Crystal & Symmetry & Theory & Result \\
\hline
Ga$_{2}$In$_{3}$NiY$_{3}$ & P-62m & r2SCAN & C$_{11}$ 153 GPa; C$_{12}$ 43.7 GPa; C$_{13}$ 54.4 GPa; C$_{33}$ 140 GPa; C$_{44}$ 76.0 GPa \\
Ga$_{4}$CuNi$_{3}$Ca$_{2}$ & P-4m2 & r2SCAN & C$_{11}$ 147 GPa; C$_{12}$ 45.6 GPa; C$_{13}$ 87.8 GPa; C$_{33}$ 108 GPa; C$_{44}$ 23.8 GPa; C$_{66}$ 15.8 GPa \\
CuPtHf$_{2}$ & P2$_{1}$/m & r2SCAN & C$_{44}$ 89.9 GPa; C$_{55}$ 38.3 GPa; C$_{66}$ 95.4 GPa; C$_{15}$ 40.6 GPa; C$_{25}$ -9.0 GPa; C$_{35}$ -11.3 GPa \\
SnPd$_{4}$Sb$_{12}$ & Im-3 & r²SCAN+rVV10 & C$_{11}$ 132 GPa; C$_{12}$ 57.7 GPa; C$_{44}$ 19.7 GPa \\
AlGa$_{9}$Mg$_{2}$ & P4/mmm & r2SCAN & C$_{11}$ 74.7 GPa; C$_{12}$ 54.2 GPa; C$_{13}$ 50.6 GPa; C$_{33}$ 80.2 GPa; C$_{44}$ 13.3 GPa; C$_{66}$ 14.5 GPa \\
C2H6N8O5 & P-1 & r²SCAN+rVV10 & C$_{44}$ 4.8 GPa; C$_{55}$ 7.4 GPa; C$_{66}$ 12.3 GPa; C$_{14}$ -1.0 GPa; C$_{15}$ -0.6 GPa; C$_{16}$ 4.4 GPa \\
SrHfGeO5 & C2/c & r2SCAN & C$_{46}$ 26.7 GPa \\
Y4Bi2TeSe & P2/m & r²SCAN+rVV10 & C$_{44}$ 57.5 GPa; C$_{55}$ 57.2 GPa; C$_{66}$ 41.3 GPa; C$_{15}$ -23.6 GPa; C$_{25}$ 23.1 GPa; C$_{35}$ 0.4 GPa \\
PtZr$_{5}$ & P4/mmm & r2SCAN & C$_{11}$ 177 GPa; C$_{12}$ 78.9 GPa; C$_{13}$ 91.4 GPa; C$_{33}$ 115 GPa; C$_{44}$ 62.0 GPa; C$_{66}$ 37.1 GPa \\
LaBaF$_{5}$ & C2/c & r2SCAN & C$_{46}$ 11.7 GPa \\
Zr3Se4 & Cmmm & r2SCAN & C$_{44}$ 23.1 GPa; C$_{55}$ 82.3 GPa; C$_{66}$ 27.1 GPa \\
Bi$_{4}$Ba$_{3}$ & Fdd2 & r²SCAN+rVV10 & C$_{11}$ 42.1 GPa; C$_{12}$ 21.7 GPa; C$_{13}$ 16.3 GPa; C$_{22}$ 53.4 GPa; C$_{23}$ 14.0 GPa; C$_{33}$ 50.0 GPa \\
Sb$_{2}$TeSe$_{2}$ & R3m & r²SCAN+rVV10 & C$_{11}$ 87.1 GPa; C$_{12}$ 24.2 GPa; C$_{13}$ 19.1 GPa; C$_{33}$ 36.1 GPa; C$_{44}$ 18.1 GPa; C$_{14}$ -9.1 GPa \\
Sr4Zr4O11 & P1 & r2SCAN & C$_{24}$ 3.3 GPa; C$_{25}$ 0.4 GPa; C$_{26}$ 17.7 GPa; C$_{34}$ 3.1 GPa; C$_{35}$ -0.4 GPa; C$_{36}$ -0.1 GPa \\
Pt$_{7}$Ca$_{3}$Si$_{4}$ & C2/m & r2SCAN & C$_{44}$ 64.1 GPa; C$_{55}$ 64.3 GPa; C$_{66}$ 74.0 GPa; C$_{15}$ -1.3 GPa; C$_{25}$ 11.0 GPa; C$_{35}$ 19.8 GPa \\
AuTi$_{4}$C$_{2}$P & P-6m2 & r2SCAN & C$_{11}$ 290 GPa; C$_{12}$ 112 GPa; C$_{13}$ 127 GPa; C$_{33}$ 308 GPa; C$_{44}$ 73.6 GPa \\
NiFe$_{2}$Cr & I4/mmm & r2SCAN & C$_{11}$ 233 GPa; C$_{12}$ 167 GPa; C$_{13}$ 95.5 GPa; C$_{33}$ 236 GPa; C$_{44}$ 119 GPa; C$_{66}$ 174 GPa \\
V$_{2}$HfO$_{6}$ & C2/m & r²SCAN+U & C$_{46}$ 23.1 GPa \\
Mn$_{2}$GeSe$_{4}$ olivine & - & r2SCAN & C$_{11}$ 79.1 GPa; C$_{12}$ 34.4 GPa; C$_{13}$ 30.5 GPa; C$_{22}$ 76.5 GPa; C$_{23}$ 29.7 GPa; C$_{33}$ 119 GPa \\
C$_{16}$H$_{14}$N$_{2}$O$_{4}$ & P-1 & r²SCAN+rVV10 & C$_{24}$ -22.7 GPa; C$_{25}$ 18.5 GPa; C$_{26}$ -32.7 GPa; C$_{34}$ -4.6 GPa; C$_{35}$ 2.2 GPa; C$_{36}$ -7.1 GPa \\
Er-123 (Cu$_{3}$ErBa$_{2}$O$_{7}$) & - & r2SCAN & C$_{44}$ 57.7 GPa; C$_{55}$ 47.3 GPa; C$_{66}$ 100 GPa \\
In$_{8}$Ag$_{3}$Sr$_{3}$ & Immm & r2SCAN & C$_{11}$ 101 GPa; C$_{12}$ 35.8 GPa; C$_{13}$ 23.3 GPa; C$_{22}$ 71.0 GPa; C$_{23}$ 34.0 GPa; C$_{33}$ 83.6 GPa \\
CrNa$_{4}$O$_{4}$ & P-1 & r²SCAN+U & C$_{44}$ 26.3 GPa; C$_{55}$ 26.7 GPa; C$_{66}$ 32.3 GPa; C$_{14}$ 2.6 GPa; C$_{15}$ 8.3 GPa; C$_{16}$ 0.2 GPa \\
C$_{26}$H$_{16}$CuN$_{4}$O$_{4}$ & P-1 & r²SCAN+rVV10 & C$_{11}$ 27.2 GPa; C$_{12}$ 31.7 GPa; C$_{13}$ 18.4 GPa; C$_{22}$ 52.9 GPa; C$_{23}$ 8.4 GPa; C$_{33}$ 41.2 GPa \\